Computed values

## Cs6CaS4 [P63mc], at 300 K
r2SCAN+rVV10 results
cubic anharmonic force as a percentage of the harmonic force at classical thermal displacements: 27
% of heat-carrying phonon scattering from 4ph processes: 12
percentage of κ<sub>lat</sub> carried by phonon coherences: 23

## rhombohedral VBSe<sub>3</sub> [R-3], evaluated at temperature T = 300 K
r2SCAN+rVV10 results
cubic anharmonic force as a percentage of the harmonic force at classical thermal displacements: 19
% of heat-carrying phonon scattering from 4ph processes: 4
percentage of κ<sub>lat</sub> carried by phonon coherences: 2

## cubic TaC, evaluated at temperature T = 600 K
DFT-r2SCAN results
cubic anharmonic force as a percentage of the harmonic force at classical thermal displacements: 17
% of heat-carrying phonon scattering from 4ph processes: 66
percentage of κ<sub>lat</sub> carried by phonon coherences: 0.00

## tetragonal InO [I4/mmm], evaluated at temperature T = 600 K
DFT-r2SCAN results
cubic anharmonic force as a percentage of the harmonic force at classical thermal displacements: 25
% of heat-carrying phonon scattering from 4ph processes: 12
percentage of κ<sub>lat</sub> carried by phonon coherences: 3